DFT results

1. Y4ThN5 [C2/m, #12]: DFT (r2SCAN) net magnetic moment μ 0.0 μ_B/atom